DFT results

Ba₄TeSeS₂ [P2/m] was studied in r2SCAN+rVV10, where its S_vib at 50 K equals 56.8 J/(mol K), its S_vib at 100 K equals 148.8 J/(mol K), its S_vib at 200 K equals 271.2 J/(mol K), its S_vib at 298 K equals 348.0 J/(mol K), its S_vib at 600 K equals 485.6 J/(mol K) and its S_vib at 1000 K equals 587.2 J/(mol K).

BiMnSe₂I [C2/m] was studied in r2SCAN+rVV10, where its S_vib at 50 K equals 42.0 J/(mol K), its S_vib at 100 K equals 99.0 J/(mol K), its S_vib at 200 K equals 175.5 J/(mol K), its S_vib at 298 K equals 223.0 J/(mol K), its S_vib at 600 K equals 309.0 J/(mol K) and its S_vib at 1000 K equals 372.5 J/(mol K).

Within r2SCAN+rVV10, Mn2VS6 [C2/m] is found to have a S_vib at 50 K of 14.4 J/(mol K), a S_vib at 100 K of 56.7 J/(mol K), a S_vib at 200 K of 151.2 J/(mol K), a S_vib at 298 K of 225.0 J/(mol K), a S_vib at 600 K of 371.7 J/(mol K) and a S_vib at 1000 K of 484.2 J/(mol K).

Ba2NbVO6 [I4/mmm] was studied in r2SCAN+U, where its S_vib at 50 K equals 14 J/(mol K), its S_vib at 100 K equals 55 J/(mol K), its S_vib at 200 K equals 143 J/(mol K), its S_vib at 298 K equals 217 J/(mol K), its S_vib at 600 K equals 371 J/(mol K) and its S_vib at 1000 K equals 494 J/(mol K).

Zr₆FeTe₂ [P6̄2m] was studied in r²SCAN, where its S_vib at 50 K equals 28.8 J/(mol K), its S_vib at 100 K equals 108.0 J/(mol K), its S_vib at 200 K equals 234.0 J/(mol K), its S_vib at 298 K equals 317.7 J/(mol K), its S_vib at 600 K equals 471.6 J/(mol K) and its S_vib at 1000 K equals 585.0 J/(mol K).

Within r2SCAN+rVV10, LaY₃Se₆ [P2₁/m] is found to have a S_vib at 50 K of 44 J/(mol K), a S_vib at 100 K of 140 J/(mol K), a S_vib at 200 K of 284 J/(mol K), a S_vib at 298 K of 378 J/(mol K), a S_vib at 600 K of 549 J/(mol K) and a S_vib at 1000 K of 676 J/(mol K).

Within r²SCAN, potassium zirconate (K2ZrO3) [Pnma] is found to have a S_vib at 50 K of 15.6 J/(mol K), a S_vib at 100 K of 51.6 J/(mol K), a S_vib at 200 K of 114.6 J/(mol K), a S_vib at 298 K of 161.4 J/(mol K), a S_vib at 600 K of 256.2 J/(mol K) and a S_vib at 1000 K of 330.0 J/(mol K).

Cd2Sn2As3P [C2] was studied in r2SCAN+rVV10, where its S_vib at 50 K equals 51.2 J/(mol K), its S_vib at 100 K equals 121.6 J/(mol K), its S_vib at 200 K equals 229.6 J/(mol K), its S_vib at 298 K equals 302.4 J/(mol K), its S_vib at 600 K equals 437.6 J/(mol K) and its S_vib at 1000 K equals 538.4 J/(mol K).

Within r2SCAN+U, Sr₄CrTaO₈ [Cmmm] is found to have a S_vib at 50 K of 24 J/(mol K), a S_vib at 100 K of 90 J/(mol K), a S_vib at 200 K of 223 J/(mol K), a S_vib at 298 K of 328 J/(mol K), a S_vib at 600 K of 545 J/(mol K) and a S_vib at 1000 K of 717 J/(mol K).

Within r²SCAN, Zr₅Sn₄ [P6₃/mcm] is found to have a S_vib at 50 K of 32.4 J/(mol K), a S_vib at 100 K of 113.4 J/(mol K), a S_vib at 200 K of 240.3 J/(mol K), a S_vib at 298 K of 324.0 J/(mol K), a S_vib at 600 K of 477.9 J/(mol K) and a S_vib at 1000 K of 591.3 J/(mol K).

Within r²SCAN, Co₃Al₃Si₄ [Im3̄m] is found to have a S_vib at 50 K of 7 J/(mol K), a S_vib at 100 K of 43 J/(mol K), a S_vib at 200 K of 139 J/(mol K), a S_vib at 298 K of 218 J/(mol K), a S_vib at 600 K of 379 J/(mol K) and a S_vib at 1000 K of 503 J/(mol K).

thermessaite (K₂Al(SO₄)F₃) was studied in r²SCAN, where its S_vib at 50 K equals 23 J/(mol K), its S_vib at 100 K equals 73 J/(mol K), its S_vib at 200 K equals 164 J/(mol K), its S_vib at 298 K equals 236 J/(mol K), its S_vib at 600 K equals 394 J/(mol K) and its S_vib at 1000 K equals 525 J/(mol K).

Within r2SCAN+rVV10, BiNF₃ [C2/c] is found to have a S_vib at 50 K of 27.5 J/(mol K), a S_vib at 100 K of 64.0 J/(mol K), a S_vib at 200 K of 122.0 J/(mol K), a S_vib at 298 K of 163.5 J/(mol K), a S_vib at 600 K of 243.0 J/(mol K) and a S_vib at 1000 K of 304.0 J/(mol K).

Within r²SCAN, EuCrTeO₆ [P3̄1c] is found to have a S_vib at 50 K of 11.7 J/(mol K), a S_vib at 100 K of 41.4 J/(mol K), a S_vib at 200 K of 108.0 J/(mol K), a S_vib at 298 K of 167.4 J/(mol K), a S_vib at 600 K of 300.6 J/(mol K) and a S_vib at 1000 K of 409.5 J/(mol K).

Within r²SCAN, TlBS₃ [P2₁/c] is found to have a S_vib at 50 K of 38.0 J/(mol K), a S_vib at 100 K of 71.5 J/(mol K), a S_vib at 200 K of 121.5 J/(mol K), a S_vib at 298 K of 159.0 J/(mol K), a S_vib at 600 K of 236.0 J/(mol K) and a S_vib at 1000 K of 297.5 J/(mol K).

6H-ZnSe [P63mc] was studied in r²SCAN, where its S_vib at 50 K equals 9.2 J/(mol K), its S_vib at 100 K equals 26.2 J/(mol K), its S_vib at 200 K equals 53.6 J/(mol K), its S_vib at 298 K equals 72.0 J/(mol K), its S_vib at 600 K equals 106.0 J/(mol K) and its S_vib at 1000 K equals 131.2 J/(mol K). In experiments on ZnSe (cubic, F-43m), the standard entropy is 71.1 J/(mol K) (298 K).

Zn₂CoTeO₆ [C2/c] was studied in r2SCAN+U, where its S_vib at 50 K equals 11 J/(mol K), its S_vib at 100 K equals 47 J/(mol K), its S_vib at 200 K equals 124 J/(mol K), its S_vib at 298 K equals 192 J/(mol K), its S_vib at 600 K equals 341 J/(mol K) and its S_vib at 1000 K equals 462 J/(mol K).

K2CuNbSe4 [Fddd] was studied in r2SCAN+rVV10, where its S_vib at 50 K equals 58.4 J/(mol K), its S_vib at 100 K equals 140.8 J/(mol K), its S_vib at 200 K equals 255.2 J/(mol K), its S_vib at 298 K equals 329.6 J/(mol K), its S_vib at 600 K equals 465.6 J/(mol K) and its S_vib at 1000 K equals 566.4 J/(mol K).

Within r²SCAN, SrNiOS [P4/nmm] is found to have a S_vib at 50 K of 11.6 J/(mol K), a S_vib at 100 K of 36.4 J/(mol K), a S_vib at 200 K of 82.8 J/(mol K), a S_vib at 298 K of 116.8 J/(mol K), a S_vib at 600 K of 182.8 J/(mol K) and a S_vib at 1000 K of 232.8 J/(mol K).

Within r²SCAN, BaCa₃F₈ [Pm3̄m] is found to have a S_vib at 50 K of 18 J/(mol K), a S_vib at 100 K of 79 J/(mol K), a S_vib at 200 K of 211 J/(mol K), a S_vib at 298 K of 313 J/(mol K), a S_vib at 600 K of 510 J/(mol K) and a S_vib at 1000 K of 660 J/(mol K).

Within r2SCAN+U, KTl₂UI₆ [R3] is found to have a S_vib at 50 K of 198 J/(mol K), a S_vib at 100 K of 346 J/(mol K), a S_vib at 200 K of 512 J/(mol K), a S_vib at 298 K of 610 J/(mol K), a S_vib at 600 K of 784 J/(mol K) and a S_vib at 1000 K of 911 J/(mol K).

Within r2SCAN+U, Sr₂FeAsO₆ [Fm3̄m] is found to have a S_vib at 50 K of 10 J/(mol K), a S_vib at 100 K of 48 J/(mol K), a S_vib at 200 K of 134 J/(mol K), a S_vib at 298 K of 207 J/(mol K), a S_vib at 600 K of 360 J/(mol K) and a S_vib at 1000 K of 482 J/(mol K).

Cs₂V₂O₆·H₂O [Pbcm] was studied in r²SCAN, where its S_vib at 50 K equals 62 J/(mol K), its S_vib at 100 K equals 139 J/(mol K), its S_vib at 200 K equals 254 J/(mol K), its S_vib at 298 K equals 338 J/(mol K), its S_vib at 600 K equals 516 J/(mol K) and its S_vib at 1000 K equals 663 J/(mol K).

CsEr₂Ag₃Te₅ [Cmcm] was studied in r2SCAN+rVV10, where its S_vib at 50 K equals 117 J/(mol K), its S_vib at 100 K equals 257 J/(mol K), its S_vib at 200 K equals 432 J/(mol K), its S_vib at 298 K equals 539 J/(mol K), its S_vib at 600 K equals 728 J/(mol K) and its S_vib at 1000 K equals 868 J/(mol K).